Calculated properties

Formula; Space group; Theory; Result
triclinic FrTe3Se; P-1, no. 2; r2SCAN+rVV10; "E_hull 37 meV per atom; theoretical density 5.64 g/cc; formation energy per atom including spin-orbit coupling -0.450 eV per atom"
monoclinic Ca2ZnRhO6; P21/c, no. 14; r2SCAN; "E_hull 44 meV per atom; E_coh 4.72 eV per atom; theoretical density 5.01 g/cc"
trigonal Cs3Sb2I6Br3; P-3m1, no. 164; r2SCAN+rVV10; "E_hull 4 meV per atom; E_coh 2.64 eV per atom; theoretical density 4.63 g/cc; formation energy per atom including spin-orbit coupling -1.124 eV per atom"
NaBa3Pu2O9; Cm; r2SCAN; "E_hull 42 meV per atom; E_coh 5.56 eV per atom; theoretical density 7.34 g/cc; formation energy per atom including spin-orbit coupling -3.002 eV per atom"